## CaCu5 (space group P6/mmm)
r²SCAN results
bulk modulus: 104 GPa

## TiWN (space group I41md)
r²SCAN results
bulk modulus: 277 GPa

## rock salt LaTe (space group Fm-3m)
GGA-PBEsol results
bulk modulus: 62 GPa
lab value: bulk modulus = 60.6 GPa

## Zr2CP (space group P-3m1)
PET-OMat-S (machine-learned potential) results
bulk modulus: 161 GPa